DFT results

Tc2O5F4 in P21/c, No. 14 by r²SCAN+rVV10 → cell volume V (Z = 4) 608.5 Å³
AuB2 in P6/mmm, No. 191 by AM05 → cell volume V 32.03 Å³, number of atoms in the cell 3
Ta4Os3Ru in C2, No. 5 by r2SCAN → cell volume V (16 atoms) 257.1 Å³
TiTa2Si6 in C222 by PET-MAD-S 1.6 (machine-learned potential) → cell volume V 253.8 Å³, number of formula units Z 2
InBiSnS in R3m, No. 160 by r2SCAN → cell volume V (hexagonal axes, Z = 3) 389.0 Å³, volume per atom 32.42 Å³
indium(III) nitride by PET-OMat-S (machine-learned potential) → cell volume V (4 atoms) 64.35 Å³
Al4SbAs3 in Pmm2, No. 25 by GFN1-xTB (tight binding) → cell volume V 180.2 Å³, number of atoms in the cell 8
HfSiC2 in P3m1, No. 156 by PBEsol → cell volume V (Z = 2) 103.5 Å³
TlCuBe2Te4 in Pc, No. 7 by r2SCAN → cell volume V 425.9 Å³, number of formula units Z 2, volume per atom 26.62 Å³
LaP3O9·3H2O in P-6, No. 174 by r²SCAN+rVV10 → cell volume V (22 atoms) 233.9 Å³, volume per atom 10.63 Å³
AlBiO3 in C2/m by PBEsol → cell volume V (20 atoms) 241.5 Å³
rock-salt tantalum monocarbide by vdW-DF-cx → cell volume V 88.16 Å³, number of atoms in the cell 8, volume per atom 11.02 Å³
Sn5GeC4 in Imm2, No. 44 by AM05 → cell volume V (20 atoms) 359.9 Å³
PdCu4Au in P21/m, No. 11 by r2SCAN → cell volume V 157.0 Å³, number of formula units Z 2
LaMoO4 in I41/amd, No. 141 by r²SCAN+rVV10 → cell volume V 385.4 Å³, number of atoms in the cell 24
YCuS2 in P3m1, No. 156 by r2SCAN → cell volume V (Z = 1) 80.98 Å³, volume per atom 20.24 Å³
CaLaNiTaO6 in Pc, No. 7 by r²SCAN+U → cell volume V 245.0 Å³, number of formula units Z 2
fcc lithium metal by PBEsol → cell volume V (4 atoms) 80.94 Å³
sodium germanate in Cmc21, No. 36 by SevenNet-l3i5 (machine-learned potential) → cell volume V 345.9 Å³, number of formula units Z 4
LaRh2Sn2 in P4/nmm by PBE → cell volume V (Z = 2) 222.3 Å³, volume per atom 22.23 Å³
Cs2CuAuO2 in Fmmm, No. 69 by r2SCAN → cell volume V 1233 Å³, number of atoms in the cell 48
InGa2AlP4 in Pm, No. 6 by CHGNet 0.3.0 (machine-learned potential) → cell volume V 175.0 Å³, number of formula units Z 1
GaAlNP in Cm by PET-MAD-S 1.6 (machine-learned potential) → cell volume V (Z = 4) 240.2 Å³, volume per atom 15.01 Å³
GePbCSn in P-4m2, No. 115 by BEEF-vdW → cell volume V 198.5 Å³, number of formula units Z 2
Sn6Ge in P4/mmm, No. 123 by r2SCAN → cell volume V (Z = 1) 190.3 Å³, volume per atom 27.18 Å³
InPS4 in I-4, No. 82 by r²SCAN+rVV10 → cell volume V 288.4 Å³, number of atoms in the cell 12, volume per atom 24.03 Å³
Co3Zn in P-6m2, No. 187 by PBEsol → cell volume V 43.61 Å³, number of formula units Z 1, volume per atom 10.90 Å³
zinc-blende cadmium(II) oxide by LDA → cell volume V (8 atoms) 126.8 Å³
HgGa4Sb4Te in R3m, No. 160 by r²SCANh → cell volume V (hexagonal axes) 893.1 Å³, number of atoms in the cell 30, volume per atom 29.77 Å³
Ba4Pd11Cd2H2 in C2/m by PBEsol → cell volume V (Z = 2) 725.8 Å³
PdNb2S6 in C2/m by r²SCAN+D3(BJ) → cell volume V (18 atoms) 346.8 Å³, volume per atom 19.27 Å³
Ca4MgZnO6 in C2/m, No. 12 by PBEsol → cell volume V 290.6 Å³, number of atoms in the cell 24